Task: estimate the r²SCAN+rVV10 result for CoSbTe$_2$ in Immm.
Answer: conventional cell volume (32 atoms) 801.0 Å³

Task: estimate the B1WC result for NaAlSe$_2$ in I$\bar{4}$2d.
Answer: conventional cell volume 409.4 Å³ and number of formula units Z 4

Task: estimate the r²SCAN+U result for NaMnFeO$_3$ in C222.
Answer: conventional cell volume (24 atoms) 316.1 Å³ and volume per atom 13.17 Å³

Q: What does DFT (r2SCAN) give for Mg$_2$InO$_2$(BO$_3$) in P2/m?
A: The conventional cell volume (Z = 2) is 187.0 Å³.